At the r2SCAN+rVV10 level, a Ra (111)/Ru (0001) junction shows a separation work of 2.04 J/m^2, a shortest distance across the interface of 2.92 Å and a contact potential difference Φ(Ra) − Φ(Ru) of -2.87 eV.
According to r2SCAN+rVV10, a Cu6Sn5 (001)/PrMg (100) junction has a separation work of 2.51 J/m^2, a shortest distance across the interface of 2.65 Å and a contact potential difference Φ(Cu6Sn5) − Φ(PrMg) of 1.92 eV.
At the r2SCAN+rVV10 level, bilayer ThTe2Br2 (remark: this method failed a lab check: work of separation) shows an interfacial work of separation of 0.231 J/m^2.
At the r2SCAN+rVV10 level, a SiC (111)B [F-43m]/hexagonal MoS2 (0001) junction shows a separation work of 0.65 J/m^2, a shortest distance across the interface of 2.28 Å and an interface dipole (ID) of 0.43 eV.
According to r2SCAN+rVV10, a Pb (001) coating on Nb-terminated Nb2AlC (0001) has an ideal work of separation (W_sep) of 2.57 J/m^2, a W_adh (upper limit 2 × metal surface energy) of 0.933 J/m^2, a θ_c of 0 degrees and an equilibrium interface separation d_eq of 2.43 Å.
According to r2SCAN+rVV10, a CaSO4 (100)/CuBSe2 (101) junction has a separation work of 0.30 J/m^2, a shortest distance across the interface of 2.11 Å and an interface dipole (ID) of -0.49 eV.
At the r2SCAN+rVV10 level, a Mo2N (001)/Sc2O3 (100) junction (remark: this method failed a lab check: work of separation) shows a separation work of 1.63 J/m^2.
According to r2SCAN+rVV10, Fm-3m Rb2O(110) on Pnma Sb2Se3(100), fit 2 has a separation work of 0.778 J/m^2, a shortest distance across the interface of 1.91 Å and an interface dipole (ID) of -1.82 eV.
According to r2SCAN+rVV10, P6/mmm NbAu2(10-10) on P4/mmm MnPd(101) has a separation work of 3.55 J/m^2, a shortest distance across the interface of 2.61 Å and a contact potential difference Φ(NbAu2) − Φ(MnPd) of 0.539 eV.
At the r2SCAN+rVV10 level, a FeCo (110)/RbLuS2 (10-14) junction (remark: this method failed a lab check: work of separation) shows a separation work of 1.31 J/m^2.
At the r2SCAN+rVV10 level, an YSF (10-10)/rhombohedral BaTiO3 (11-20) junction shows a separation work of 1.18 J/m^2, a shortest distance across the interface of 1.92 Å and an interface dipole (ID) of 1.68 eV.
According to r2SCAN+rVV10, a RuO2 (100)/LaSF (001) junction, fit 2 (remark: this method failed a lab check: work of separation) has a separation work of 0.934 J/m^2.
At the r2SCAN+rVV10 level, Im-3m Li(100) on Pmmn Cu3Sn(001), fit 3 shows a separation work of 1.67 J/m^2, a shortest distance across the interface of 2.35 Å and a contact potential difference Φ(Li) − Φ(Cu3Sn) of -1.51 eV.
According to r2SCAN+rVV10, Fm-3m Tl2PtCl6(100) on P21/c Ag2SiS3(001) has a separation work of 0.42 J/m^2, a shortest distance across the interface of 2.74 Å and an interface dipole (ID) of -0.50 eV.
According to r2SCAN+rVV10, a PdSi (101)/Zn2V2O7 (111) junction (remark: this method failed a lab check: work of separation) has a separation work of 0.894 J/m^2.
According to r2SCAN+rVV10, a HgIn (11-20)/SrSe (100) junction (remark: this method failed a lab check: work of separation) has a separation work of 0.59 J/m^2.
According to r2SCAN+rVV10, a Bi2Ru2O7 (100)/TiAlN2 (001) [rock salt (100)] junction has a separation work of 2.10 J/m^2, a shortest distance across the interface of 1.75 Å and a contact potential difference Φ(Bi2Ru2O7) − Φ(TiAlN2) of 3.07 eV.
At the r2SCAN+rVV10 level, a KBr (100)/P (010) junction shows a separation work of 0.239 J/m^2, a shortest distance across the interface of 3.55 Å and an interface dipole (ID) of -0.270 eV.
According to r2SCAN+rVV10, an Ir (111) coating on polar orthorhombic hafnia-structured HfO2 (100) (remark: this method failed a lab check: a work of adhesion's change between two substrates) has an ideal work of separation (W_sep) of 1.61 J/m^2, a W_adh (upper limit 2 × metal surface energy) of 1.61 J/m^2 and a θ_c of 116 degrees.
At the r2SCAN+rVV10 level, a ZnSnP2 (110)/Ga2AsP (112) [zincblende (110)] junction, fit 3 shows a separation work of 1.90 J/m^2, a minimum film–substrate interatomic distance of 2.34 Å and an interfacial dipole step Δ_dip of 0.00 eV.
According to r2SCAN+rVV10, a SiGe (110)/GdScO3 (100) junction has a separation work of 1.90 J/m^2, a shortest distance across the interface of 1.71 Å and an interface dipole (ID) of 1.83 eV.
At the r2SCAN+rVV10 level, a ScAlO3 (100)/AlAs (110) junction shows a separation work of 0.761 J/m^2, a shortest distance across the interface of 1.81 Å and an interface dipole (ID) of -1.17 eV.
According to r2SCAN+rVV10, a Bi2O3 (010)/GeSb2Te4 (0001) junction has a separation work of 0.27 J/m^2, a shortest distance across the interface of 3.09 Å and an interface dipole (ID) of -0.20 eV.
At the r2SCAN+rVV10 level, Fm-3m LaH2(111) on P63/mmc TlInS2(0001) (remark: this method failed a lab check: work of separation) shows a separation work of 0.52 J/m^2.
According to r2SCAN+rVV10, Nb(110) on TaN-ended Ta2N(10−11) (ε-Fe2N structure) has an ideal work of separation (W_sep) of 3.59 J/m^2, a W_adh (upper limit 2 × metal surface energy) of 3.59 J/m^2, a θ_c of 63.3 degrees and an equilibrium interface separation d_eq of 1.79 Å.
According to r2SCAN+rVV10, a Hf3AlN (001)/rhombohedral CuAlO2 (11-20) junction (remark: this method failed a lab check: work of separation) has a separation work of 1.90 J/m^2.
At the r2SCAN+rVV10 level, a Cu6Sn5 (100)/TiSi (110) junction shows a separation work of 2.36 J/m^2, a shortest distance across the interface of 2.31 Å and a contact potential difference Φ(Cu6Sn5) − Φ(TiSi) of 0.17 eV.
According to r2SCAN+rVV10, a LaPb3 (110)/LaCuOSe (100) junction (remark: this method failed a lab check: work of separation) has a separation work of 0.93 J/m^2.
According to r2SCAN+rVV10, a SnO2 (110)/hexagonal GaN (10-10) junction has a separation work of 1.39 J/m^2, a shortest distance across the interface of 1.84 Å and an interface dipole (ID) of 0.98 eV.
At the r2SCAN+rVV10 level, an InP (110)/BaZnF4 (010) junction, fit 2 shows a separation work of 0.301 J/m^2, a shortest distance across the interface of 2.26 Å and an interface dipole (ID) of 0.786 eV.
According to r2SCAN+rVV10, I4/mmm In(101) on Cmcm ZrSi(001), fit 4 has a separation work of 1.71 J/m^2, a shortest distance across the interface of 2.68 Å and a contact potential difference Φ(In) − Φ(ZrSi) of 0.392 eV.
At the r2SCAN+rVV10 level, an Ar (111)/Cu3TaS4 (110) junction, fit 2 shows a separation work of 0.149 J/m^2, a shortest distance across the interface of 3.29 Å and an interface dipole (ID) of -0.265 eV.